Q: What does DFT-PBEsol give for gamma''-FeN?
A: The density ρ is 6.38 g/cm^3, the formation energy with respect to competing phases is -158 meV/atom and the total DOS at the Fermi energy is 0.62 per eV per atom.

Q: What does r2SCAN+rVV10 give for Sc2 Se5 Si1 (C2/m)?
A: The density ρ is 4.24 g/cm^3, the formation energy with respect to competing phases is 9 meV/atom and the E_coh per atom is 4.76 eV/atom.

Q: What does DFT-r2SCAN give for Ca1 N2 Sn1 Zn1 (Pnma)?
A: The density ρ is 5.58 g/cm^3, the formation energy with respect to competing phases is 91 meV/atom and the E_coh per atom is 3.70 eV/atom.

Q: What does DFT-r2SCAN give for dolomite-type SrSn(BO3)2?
A: The density ρ is 4.51 g/cm^3, the formation energy with respect to competing phases is -22 meV/atom and the E_coh per atom is 6.04 eV/atom.

Q: What does r2SCAN+U give for Al2 Bi1 Mo2 O12 Sm1 (Pc)?
A: The density ρ is 6.42 g/cm^3 and the formation energy with respect to competing phases is 40 meV/atom.

Q: What does DFT-PBEsol give for As1 Ba1 Cd1 Na1 (P4/nmm)?
A: The density ρ is 5.019 g/cm^3, the avg. NN distance rNN is 3.265 Å, the lattice parameter along the a axis is 5.390 Å, the lattice parameter c is 7.919 Å and the As-site bond length averaged over the 8 nearest neighbours is 3.198 Å.

Task: estimate the DFT-r2SCAN result for Al5 B12 (P6/mmm).
Answer: density ρ 2.97 g/cm^3, E_coh per atom 5.48 eV/atom and total DOS at the Fermi energy 0.124 per eV per atom

Task: estimate the r2SCAN+rVV10 result for Al1 Co2 Ge2 (P2/m).
Answer: density ρ 7.38 g/cm^3, formation energy with respect to competing phases 57 meV/atom, E_coh per atom 4.58 eV/atom and total DOS at the Fermi energy 0.29 per eV per atom

Task: estimate the DFT-r2SCAN result for ordered In0.5Ga0.5N (I-42d).
Answer: density ρ 6.62 g/cm^3, formation energy with respect to competing phases 33 meV/atom and E_coh per atom 4.05 eV/atom

Q: What does DFT-r2SCAN give for Ge1 V8 W1 (R-3m)?
A: The density ρ is 8.04 g/cm^3, the formation energy with respect to competing phases is 31 meV/atom, the E_coh per atom is 5.07 eV/atom and the total DOS at the Fermi energy is 0.90 per eV per atom.

Task: estimate the DFT-r2SCAN result for Ni2 Si1 Ta1 (Pmc2_1).
Answer: density ρ 10.99 g/cm^3, E_coh per atom 6.01 eV/atom and total DOS at the Fermi energy 0.597 per eV per atom

Q: What does r2SCAN+rVV10 give for LiAlTe2 (I-42d)?
A: The density ρ is 4.03 g/cm^3, the formation energy with respect to competing phases is -56 meV/atom and the E_coh per atom is 3.41 eV/atom.

Q: What does DFT-r2SCAN give for K1 La1 O2 (R-3m)?
A: The density ρ is 4.69 g/cm^3 and the E_coh per atom is 5.48 eV/atom.
When it is measured, the density is 4.72 g/cm³ (α-NaFeO2 type, X-ray density).

Q: What does DFT-r2SCAN give for Ca1 Cu2 In1 (Fm-3m)?
A: The density ρ is 6.375 g/cm^3, the avg. NN distance rNN is 2.879 Å, the lattice parameter along the a axis is 6.648 Å and the Cu-site bond length averaged over the 8 nearest neighbours is 2.879 Å.

Task: estimate the DFT-PBEsol result for FeB-type TiSi (Pnma).
Answer: density ρ 4.35 g/cm^3, formation energy with respect to competing phases -36 meV/atom and total DOS at the Fermi energy 0.26 per eV per atom
Experiment gives it a density of 4.24 g/cm³ (yeite, FeB type, single crystal, calculated from EBSD cell and empirical formula).

Task: estimate the r2SCAN+rVV10 result for amorphous As14Ge11Se48Te27 (remark: a learned potential made the glass).
Answer: density ρ 4.69 g/cm^3

Task: estimate the DFT-r2SCAN result for amorphous Ca15Ni70Si15 (remark: a learned potential made the glass).
Answer: density ρ 6.272 g/cm^3 and ΔE_form -0.209 eV/atom

Q: What does DFT-r2SCAN give for Zn2Cd2STe3 (C2)?
A: The density ρ is 5.498 g/cm^3, the avg. NN distance rNN is 2.526 Å, the lattice parameter along the a axis is 13.57 Å, the b lattice parameter is 6.190 Å, the lattice parameter c is 6.180 Å and the angle β between the conventional lattice vectors a and c is 116.3 °.

Q: What does r2SCAN+rVV10 give for amorphous Al73Nb27 oxide (remark: a learned potential made the glass)?
A: The density ρ is 3.795 g/cm^3, the elastic modulus (E) is 137.138 GPa, the ⟨CN_cation⟩ is 4.963, the average nearest-neighbor bond length is 1.869 Å and the ΔE_form is -3.089 eV/atom.

Task: estimate the DFT-r2SCAN result for amorphous B25Co20Fe55 (remark: a learned potential made the glass).
Answer: density ρ 7.49 g/cm^3

Task: estimate the r2SCAN+rVV10 result for amorphous As30Ge20Sb20Te30 (remark: a learned potential made the glass).
Answer: density ρ 5.42 g/cm^3

Task: estimate the r2SCAN+rVV10 result for In4 S4 Ti1 (P2_1/c).
Answer: density ρ 4.39 g/cm^3, formation energy with respect to competing phases 152 meV/atom and E_coh per atom 3.79 eV/atom

Q: What does DFT-r2SCAN give for B1 Cr5 Si3 (P6_3/mcm)?
A: The density ρ is 5.93 g/cm^3.

Q: What does DFT-r2SCAN give for Ru1 Si1 Ta1 (Ima2)?
A: The density ρ is 11.82 g/cm^3, the formation energy with respect to competing phases is 28 meV/atom, the E_coh per atom is 6.99 eV/atom and the total DOS at the Fermi energy is 0.58 per eV per atom.

Q: What does r2SCAN+rVV10 give for amorphous Ga0.4O0.6 (remark: a learned potential made the glass)?
A: The density ρ is 5.30 g/cm^3.

Q: What does DFT-r2SCAN give for Cu4 Sc1 Y1 Zr6 (Pmm2)?
A: The density ρ is 6.520 g/cm^3 and the avg. NN distance rNN is 2.839 Å.

Task: estimate the r2SCAN+rVV10 result for amorphous Nb2O5/Lu2O3-doped TiO2 (14.8 mol% Nb2O5 and 8.6 mol% Lu2O3) (remark: a learned potential made the glass).
Answer: density ρ 4.90 g/cm^3

Q: What does DFT-r2SCAN give for Ir1 N1 Ta3 (Cmcm)?
A: The density ρ is 17.1 g/cm^3.

Task: estimate the DFT-r2SCAN result for V4O (P4/nmm).
Answer: density ρ 6.18 g/cm^3, formation energy with respect to competing phases 30 meV/atom, E_coh per atom 5.22 eV/atom and total DOS at the Fermi energy 0.86 per eV per atom

Task: estimate the DFT-r2SCAN result for Co1 Mn2 Pd1 (Fm-3m).
Answer: density ρ 8.49 g/cm^3, formation energy with respect to competing phases 121 meV/atom, E_coh per atom 4.07 eV/atom and total DOS at the Fermi energy 0.38 per eV per atom

Q: What does r2SCAN+rVV10 give for amorphous Hf49La21Zr17Al13 oxynitride with 6% N (remark: a learned potential made the glass)?
A: The density ρ is 7.305 g/cm^3, the elastic modulus (E) is 120.005 GPa, the ⟨CN_cation⟩ is 6.126, the average nearest-neighbor bond length is 2.180 Å and the ΔE_form is -3.540 eV/atom.

Task: estimate the DFT-r2SCAN result for CaGe2Bi2 (P-1).
Answer: density ρ 6.84 g/cm^3, formation energy with respect to competing phases 219 meV/atom, E_coh per atom 3.04 eV/atom and total DOS at the Fermi energy 0.39 per eV per atom